formula  space group  method  result
Ni₃Pb₂  R3̄m  DFT-LDA  unit-cell volume (hexagonal axes) 467.2 Å³; number of formula units Z 6
Pd₃Ag  I4/mmm  vdW-DF3-opt2  unit-cell volume 123.1 Å³; number of atoms in the cell 8
Ti2Nb2C3Cl2  R3m  vdW-DF3-opt2  unit-cell volume (hexagonal axes, Z = 3) 362.9 Å³
GaAl2P2N  Imm2  PET-OMAD-S (machine-learned potential)  unit-cell volume 200.5 Å³; number of formula units Z 2; volume per atom 16.71 Å³
Mg₂InTaO₆  R3  HSE06 hybrid DFT  unit-cell volume (hexagonal axes, 30 atoms) 335.4 Å³
WZ gallium(III) arsenide  -  GGA-PBEsol  unit-cell volume (Z = 2) 90.92 Å³; volume per atom 22.73 Å³
TiNbO₄  F222  GGA-PBEsol  unit-cell volume 291.1 Å³; number of formula units Z 4; volume per atom 12.13 Å³
RuPt  P4/mmm  vdW-DF-cx  unit-cell volume 28.52 Å³; number of formula units Z 1
Au₃CuSn₄  C2/m  GGA-PBE  unit-cell volume 363.2 Å³; number of atoms in the cell 16
Zr₅B₄  R3̄m  GGA-PBEsol  unit-cell volume (hexagonal axes, Z = 3) 419.9 Å³
SrEuRu4Ge4  P4/mmm  r2SCAN meta-GGA  unit-cell volume 189.2 Å³; number of atoms in the cell 10
NaBeAs  P6̄m2  r2SCAN meta-GGA  unit-cell volume 57.06 Å³; number of formula units Z 1